At the r2SCAN meta-GGA level, trigonal LaMgGa2Al2 intermetallic (P-3m1, trigonal) shows an E_hull of 30 meV atom⁻¹, an E_coh of 3.52 eV per atom, a total DOS at the Fermi energy of 0.32 per eV per atom, a bare electronic specific heat coefficient γ of 4.50 mJ/(mol K²) and a density ρ of 4.78 g/cm³.

At the r2SCAN meta-GGA level, monoclinic Ni3Ir8 intermetallic (C2/m, monoclinic) shows an E_hull of 17 meV atom⁻¹, an E_coh of 6.44 eV per atom, a total DOS at the Fermi energy of 0.99 per eV per atom, a bare electronic specific heat coefficient γ of 25.5 mJ/(mol K²), a density ρ of 19.42 g/cm³ and a ΔH_f (incl. SOC) of -0.003 eV per atom.

At the r2SCAN+U level, monoclinic chromium oxide Cr5O8 (C2/m, monoclinic) shows an E_hull of 80 meV atom⁻¹, a total DOS at the Fermi energy of 0.42 per eV per atom, a bare electronic specific heat coefficient γ of 13.0 mJ/(mol K²) and a density ρ of 5.04 g/cm³.

According to r2SCAN+rVV10, LaPtSb (P63/mmc) has an E_hull of 0.0 meV atom⁻¹, an E_coh of 5.71 eV per atom, a total DOS at the Fermi energy of 0.24 per eV per atom, a bare electronic specific heat coefficient γ of 1.71 mJ/(mol K²), a density ρ of 10.04 g/cm³ and a ΔH_f (incl. SOC) of -1.300 eV per atom.

According to r2SCAN meta-GGA, tetragonal lanthanum nickel boride LaNi4B4 (P4_2/n, tetragonal) has an E_hull of 80 meV atom⁻¹, an E_coh of 5.66 eV per atom, a total DOS at the Fermi energy of 0.33 per eV per atom, a bare electronic specific heat coefficient γ of 6.93 mJ/(mol K²) and a density ρ of 7.05 g/cm³.

According to r2SCAN meta-GGA, rhombohedral thorium rhodium hydride ThRhH6 (R-3m, rhombohedral) has an E_hull of 0.0 meV atom⁻¹, an E_coh of 3.59 eV per atom, a total DOS at the Fermi energy of 0.25 per eV per atom, a bare electronic specific heat coefficient γ of 4.64 mJ/(mol K²), a density ρ of 8.16 g/cm³ and a ΔH_f (incl. SOC) of -0.416 eV per atom.

According to r2SCAN+rVV10, orthorhombic strontium indium tin selenide Sr2InSnSe5 (Cmc2_1, orthorhombic) has an E_hull of 39 meV atom⁻¹, an E_coh of 3.97 eV per atom, a total DOS at the Fermi energy of 0.43 per eV per atom, a bare electronic specific heat coefficient γ of 9.00 mJ/(mol K²), a density ρ of 5.40 g/cm³ and a ΔH_f (incl. SOC) of -1.351 eV per atom.

At the r2SCAN meta-GGA level, monoclinic Ti4Zn5Ga intermetallic (C2/m, monoclinic) shows an E_hull of 74 meV atom⁻¹, an E_coh of 3.17 eV per atom, a total DOS at the Fermi energy of 0.41 per eV per atom, a bare electronic specific heat coefficient γ of 9.8 mJ/(mol K²) and a density ρ of 6.43 g/cm³.